crystal; symmetry; theory; result
Rb3K(O2)3; C2/c; r2SCAN meta-GGA; "potassium electric field gradient (Vzz) 1.63 ×10²¹ V/m²; K-site field-gradient asymmetry parameter 0.48; K quadrupolar coupling constant CQ (absolute value) 2.38 MHz; highest-frequency K NQR line 1.24 MHz"
La6Pd2PtN; P21/c; r2SCAN meta-GGA; "nitrogen electric field gradient (Vzz) 1.32 ×10²¹ V/m²; N-site field-gradient asymmetry parameter 0.55; N quadrupolar coupling constant CQ (absolute value) 0.652 MHz; highest-frequency N NQR line 0.578 MHz"
Y3HfRh4; P4/mmm; r2SCAN meta-GGA; "hafnium electric field gradient (Vzz) 4.30 ×10²¹ V/m²; Hf-site field-gradient asymmetry parameter 0.00; Hf quadrupolar coupling constant CQ (absolute value) 351 MHz; highest-frequency Hf NQR line 75.1 MHz"
Cs2RbGa9; I-4m2; r2SCAN meta-GGA; "cesium electric field gradient (Vzz) -7.65 ×10²¹ V/m²; Cs-site field-gradient asymmetry parameter 0.05; Cs quadrupolar coupling constant CQ (absolute value) 0.635 MHz; highest-frequency Cs NQR line 0.136 MHz; rubidium electric field gradient (Vzz) -3.58 ×10²¹ V/m²; Rb-site field-gradient asymmetry parameter 0.00"
Ag2Cu3F8; P-1; r2SCAN+U; "silver electric field gradient (Vzz) 3.31 ×10²¹ V/m²; Ag-site field-gradient asymmetry parameter 0.69"
tetragonal CaRh2Al2; P4/nmm, #129; r2SCAN meta-GGA; "calcium electric field gradient (Vzz) -0.13 ×10²¹ V/m²; Ca-site field-gradient asymmetry parameter 0.00; Ca quadrupolar coupling constant CQ (absolute value) 0.123 MHz; highest-frequency Ca NQR line 0.026 MHz"
tetragonal AgHgF4; I4/mcm, #140; r2SCAN meta-GGA; "silver electric field gradient (Vzz) -10.6 ×10²¹ V/m²; fluorine electric field gradient (Vzz) 8.13 ×10²¹ V/m²; F-site field-gradient asymmetry parameter 0.95"
tetragonal ZrNbAl2; P4/mmm, #123; r2SCAN meta-GGA; "zirconium electric field gradient (Vzz) 4.96 ×10²¹ V/m²; Zr-site field-gradient asymmetry parameter 0.00; Zr quadrupolar coupling constant CQ (absolute value) 21.1 MHz; highest-frequency Zr NQR line 6.34 MHz; niobium electric field gradient (Vzz) 4.95 ×10²¹ V/m²; Nb-site field-gradient asymmetry parameter 0.00"
monoclinic C12H13IN2O4; P21, #4; r2SCAN+rVV10; "iodine electric field gradient (Vzz) 105 ×10²¹ V/m²; I-site field-gradient asymmetry parameter 0.03; I quadrupolar coupling constant CQ (absolute value) 1743 MHz; highest-frequency I NQR line 523 MHz"
tetragonal SrIr2Al2; I4/mmm, #139; r2SCAN meta-GGA; "strontium electric field gradient (Vzz) 6.74 ×10²¹ V/m²; Sr-site field-gradient asymmetry parameter 0.00; Sr quadrupolar coupling constant CQ (absolute value) 49.7 MHz; highest-frequency Sr NQR line 8.28 MHz; Al-site field-gradient asymmetry parameter 0.00"
LiSrScF6; P-31c; r2SCAN meta-GGA; "fluorine electric field gradient (Vzz) 2.08 ×10²¹ V/m²; F-site field-gradient asymmetry parameter 0.77"
tetragonal SrZn4Sn3; P4/mmm, #123; r2SCAN meta-GGA; "strontium electric field gradient (Vzz) 0.36 ×10²¹ V/m²; Sr-site field-gradient asymmetry parameter 0.00; Sr quadrupolar coupling constant CQ (absolute value) 2.66 MHz; highest-frequency Sr NQR line 0.443 MHz; zinc electric field gradient (Vzz) -2.08 ×10²¹ V/m²; Zn-site field-gradient asymmetry parameter 0.44"
ErMoB3; P21/m; r2SCAN meta-GGA; "molybdenum electric field gradient (Vzz) -3.70 ×10²¹ V/m²; Mo-site field-gradient asymmetry parameter 0.26; Mo quadrupolar coupling constant CQ (absolute value) 1.97 MHz; highest-frequency Mo NQR line 0.583 MHz"
rhombohedral TaAgAu2; R3m, #160; r2SCAN meta-GGA; "tantalum electric field gradient (Vzz) 13.7 ×10²¹ V/m²; Ta-site field-gradient asymmetry parameter 0.00; Ta quadrupolar coupling constant CQ (absolute value) 1051 MHz; highest-frequency Ta NQR line 225 MHz"
monoclinic MgIn2F4; C2/c, #15; r2SCAN meta-GGA; "magnesium electric field gradient (Vzz) -0.51 ×10²¹ V/m²; Mg-site field-gradient asymmetry parameter 0.93; Mg quadrupolar coupling constant CQ (absolute value) 2.46 MHz; highest-frequency Mg NQR line 0.658 MHz; indium electric field gradient (Vzz) -8.71 ×10²¹ V/m²; In-site field-gradient asymmetry parameter 0.42"
rhombohedral Ca2Pd3Bi; R-3m, #166; r2SCAN meta-GGA; "calcium electric field gradient (Vzz) -0.48 ×10²¹ V/m²; Ca-site field-gradient asymmetry parameter 0.00; Ca quadrupolar coupling constant CQ (absolute value) 0.478 MHz; highest-frequency Ca NQR line 0.102 MHz; palladium electric field gradient (Vzz) -7.80 ×10²¹ V/m²; Pd-site field-gradient asymmetry parameter 0.01"